Simulation summary

At the MACE-MPA-0 (machine-learned potential) level, stannite copper cadmium tin sulphide shows a highest zone-centre vibration of the computed cell of 321.5 cm⁻¹.

According to r2SCAN, BaCaAu2Ge2 (P-3m1, trigonal) has an elastic constant (C11) of 132 GPa, an elastic constant (C12) of 38.5 GPa, an elastic constant (C13) of 44.1 GPa, an elastic constant (C33) of 67.1 GPa, an elastic constant (C44) of 30.1 GPa and an elastic constant (C14) of 3.8 GPa.

At the r2SCAN+DMFT at 600 K with a fixed double counting level, Ti3GaC2 MAX phase (double counting: fixed, bands: r2scan, kelvin: 600) shows a magnetic ions' share of the states at the poorer edge of the gap by DMFT, taken as 0 if there is no gap or a wide band sets it of 0.00 %.

According to PET-OMat-S (machine-learned potential), Ir3Te4 (R-3m, rhombohedral) (-0.8% (11-20) biaxial strain) has an energy relative to the unstrained cell of 0.705 meV/atom and a mean in-plane stress, positive in tension of -0.655 GPa.

According to r2SCAN, ScTiRh (P4/nmm, tetragonal) has an interband ε2 (0.5 eV) of 74, an interband ε2 (0.75 eV) of 49, an interband ε2 (1 eV) of 42, an interband ε2 (1.25 eV) of 31, an interband ε2 (1.5 eV) of 28 and an interband ε2 (2 eV) of 27.

According to r2SCAN, Ho3CuGeS7 (P6_3, hexagonal) has an electrons per atom (filled shells, S 3p) of 4.7 and a band centre from the valence band top (filled shells, S 3p) of -2.81 eV.

According to PET-OMat-S (machine-learned potential), FeRhNi4 (Amm2, orthorhombic) (+2% (001) biaxial strain) has a volume of 11.9 Å³ per atom.

At the r2SCAN+rVV10 level, In4GeSb2Te (I-42m, tetragonal) shows a density of 5.60 g/cm³, an energy above competing phases of 6 meV/atom and a cohesive energy of 3.05 eV/atom.

According to r2SCAN+rVV10, SrLuCuTe3 (Cmcm, orthorhombic) has a nearest neighbours (Cu–Te) of 2.62 Å, a nearest neighbours (Lu–Te) of 3.00 Å and a nearest neighbours (Sr–Te) of 3.33 Å.

At the r2SCAN+U+rVV10 level, NbVCl6 (P-31m, trigonal) shows a mean electron effective mass of 5.80 electron masses.

At the HSE06+SOC level, electron transport in germanium-III shows a Seebeck coefficient at 900 K (doping 1e+18 per cm³) of -527 μV/K, a Seebeck coefficient at 900 K (doping 1e+19 per cm³) of -378 μV/K, a Seebeck coefficient at 900 K (doping 1e+20 per cm³) of -227 μV/K and a Seebeck coefficient at 900 K (doping 1e+21 per cm³) of -125 μV/K.

At the MACE-MPA-0 (machine-learned potential) level, IrRhZnGa (F-43m, cubic) (+1.5% (110) biaxial strain) shows a lowest optical phonon at the zone centre (negative if imaginary) of 144.4 cm⁻¹.

At the r2SCAN with HSE06 band edges level, a vacancy on the magnesium sublattice (V_Mg) in Mg2HgZnS4 (I-42m, tetragonal) (remark: further charges may be stable) shows a zero phonon line (electron capture at charge -1) of 1.29 eV, a relaxation energy (electron capture at charge -1) of 0.65 eV, a mean phonon energy (electron capture at charge -1) of 24 meV, a lower bound on the Huang Rhys factor (electron capture at charge -1) of 26.9, a classical barrier to nonradiative capture (electron capture at charge -1) of 0.16 eV and an emission peak if radiative (electron capture at charge -1) of 0.64 eV.

According to PBEsol, Cr2TiNbHf2N6 (C2, monoclinic) has a volume of 10.1 Å³ per atom.

At the r2SCAN level, Cu3GeO2(PO4)2 (P2_1/m, monoclinic) shows a distance to the next valence band of its spin of 0.00 eV.

According to r2SCAN+U, LiCoPdO4 (Imma, orthorhombic) has a bulk modulus of 145 GPa.